r²SCAN predicts that the (110) surface plane of Hg8Cd3RuTe12 (No. 1) has a γ_surf of 0.21 J/m2.
r2SCAN+rVV10 predicts that P42/mnm CrO2(100) on C2/m NbSb2(20-1) has a work of interfacial separation of 1.78 J/m2, a closest atomic contact across the interface of 1.85 angstrom and a contact potential across the interface of 1.73 eV.
r2SCAN+U gives Mn3TeO8 (Cmc21) a principal EFG component Vzz at the Te site of 6.11 ×10²¹ V/m² and a Te quadrupolar asymmetry parameter ηQ of 0.69.
r²SCAN gives Y3IrO6 (No. 148) (at 300 K) a frequency at 50% cumulative lattice thermal conductivity of 55 1/cm and a frequency at 90% cumulative lattice thermal conductivity of 141 1/cm.
optB86b-vdW gives Pr3Ga3Ge2O10S3 (P-62c) a unit-cell parameter a of 10.106 angstrom and a c of 7.404 angstrom.
r2SCAN+U shifted to the HSE06 gap predicts that NiAsO4·H2O (No. 15) has a refractive index at 589 nm at 53° to the c axis of 1.96, a nb(589 nm) of 2.26 and a refractive index at 589 nm in a direction 29° from the a axis of 2.42.
r²SCAN gives a sheet of ZrSnS2Se2 a unit-cell parameter a of 3.741 angstrom, a b-axis length of 6.572 angstrom, an avg. NN distance rNN of 2.602 angstrom, a height difference Δz between the highest and lowest atoms of 3.197 angstrom, a shortest center-to-vertex distance in the S coordination polyhedron of 2.536 angstrom and a longest center-to-vertex distance in the S coordination polyhedron of 2.692 angstrom.
r2SCAN+rVV10 predicts that Co2Te (No. 63) has a stiffness matrix element C44 of 24.5 GPa, a stiffness matrix element C55 of 50.3 GPa and a stiffness matrix element C66 of 22.3 GPa.
r2SCAN+rVV10 gives C9H7BrCuN3O2 (No. 2) a me* of 5.40 m_0.
HSE06 predicts that SrMnSO6 (No. 149) has a Debye temperature (elastic) of 581.3 K.
r²SCAN predicts that Y2IrPd (No. 123) has a mean Bader basin volume V_Bader of Y of 14.6 Å3, a mean Bader basin volume V_Bader of Ir of 27.5 Å3 and a mean Bader basin volume V_Bader of Pd of 26.2 Å3.
r2SCAN+rVV10 gives C14H16CuN8O10 (No. 2) a nearest-neighbour bond length d(O–H) of 0.98 angstrom, a nearest-neighbour bond length d(N–H) of 1.02 angstrom, a nearest-neighbour bond length d(C–H) of 1.08 angstrom, a nearest-neighbour bond length d(C–O) of 1.23 angstrom, a nearest-neighbour bond length d(C–N) of 1.31 angstrom and a minimum C–C interatomic distance of 1.39 angstrom.
LDA gives Ru2InSn (No. 123) a formation energy from the elements of -0.05 eV/atom.
HSE12 predicts that LiAlSiSe4 (No. 82) has a lowest ω_opt(Γ) (< 0 if imaginary) of 78.51 1/cm.
ensemble Monte Carlo (on r2SCAN's valleys corrected by HSE06) predicts that AgGaGeSe4 (I-4) (bands: hse06, direction: fastest, kelvin: 300, field: 100, length: 50) has a Monte Carlo electron mobility along the field of 740 cm² V⁻¹ s⁻¹.
MACE-MPA-0 (machine-learned potential) predicts that a neutral cobalt vacancy defect (VCo) (next to 12 Co) in IrCo7 (No. 225) (32-atom cell, Ir-rich) has a formation energy of 1.68 eV.
r²SCAN predicts that Pd2CuSn4 (No. 166) has a magnetic moment of 0.00 μ_B/atom.
optB88-vdW predicts that the (0001) surface of Ti2Pt3Zn2 (R-3m) (13.2 Å film) has a DOS within ~0.2 eV of EF of 0.490 states/eV per atom.
r²SCAN predicts that LuTi2Ir2 (No. 139) has a formation energy from the elements of -0.89 eV/atom.
PBEsol predicts that MnPt4Fe2Co3 (No. 10) has a magnetic moment of 1.59 μ_B/atom.
r2SCAN+U gives brownmillerite Sr2MnGaO5 a spontaneous polarization of 30.8 μC/cm² and an upper bound on the polarization switching barrier of 65.3 meV per atom.
r²SCAN gives Sc2(SeO3)3 (scandium selenite) (No. 176) (at 300 K) a cubic anharmonicity of the forces at classical thermal amplitudes as a percentage of the harmonic term of 16.
r2SCAN+rVV10 gives Cs2AgYbCl6 (Fm-3m) an electron effective mass mn* (density of states) of 5.6 m_0, a conduction-band effective DOS at 300 K of 3.3e+20 cm^-3, an energy of the next same-spin conduction band above the lowest conduction band of 4.21 eV, a hole effective mass of 1.1 m_0, a m*_DOS,h of 5.7 m_0 and an effective density of states at the valence band edge at 300 K of 3.4e+20 cm^-3.
r2SCAN+rVV10 gives Cs4Ge3Br10 (No. 139) a formation energy from the elements of -1.33 eV/atom.
ωB97X gives Y2O2Se (P-3m1) (-2% uniaxial strain along [11-20]) a calculated min. direct gap of 7.786 eV.
r²SCAN predicts that Ag2CdGeO4 (I-4) has a visible light transmittance of a film 10 nm thick of 83 %, a negative of the ratio of the real to the imaginary part of the permittivity at 633 nm of 0.00, a reflectivity at 633 nm of 17 %, a difference in reflectivity between polarization directions at a wavelength of 633 nm of 0 points and a redness minus yellowness (a* − b*) of 1.0.
r²SCAN predicts that the (010) surface plane of FePdSb6 (No. 12) (no spin) has a WF of 4.54 eV.
r2SCAN+rVV10 gives Y5SiTe4 (No. 87) an atomic volume of 28.3 Å^3/atom.
r2SCAN+rVV10 gives KSmSe2 (No. 166) (remark: 4f levels left out) a convex hull distance ΔE_hull of 0.0 meV per atom and a crystallographic density Dx of 4.87 g/cc.
r²SCAN gives Sc6SiSe2S3 (C2/m) a volume-normalized absorption cross section of a small nanosphere in water (400–700 nm) of 20 μm²/μm³ and a volume-normalized absorption cross section of a small nanosphere in water (700–1350 nm) of 19 μm²/μm³.
r²SCAN gives CaIrGaSn (C2/m) a principal EFG component Vzz at the Ca site of -3.61 ×10²¹ V/m², a Ca quadrupolar asymmetry parameter ηQ of 0.77, a modulus of the calcium nuclear quadrupole coupling e²Qq/h of 3.56 MHz, a highest zero-field quadrupole resonance frequency of the Ca nuclei of 0.715 MHz, a principal EFG component Vzz at the Ga site of 9.17 ×10²¹ V/m² and a Ga quadrupolar asymmetry parameter ηQ of 0.21.
r²SCAN predicts that alpha-cesium bifluoride (No. 140) has a strongest IR peak position of 1343 1/cm, an integrated intensity of the strongest infrared absorption band of 3623 km/mol, a total integrated IR intensity of 5216 km/mol and an ωLO,max of 1602 1/cm.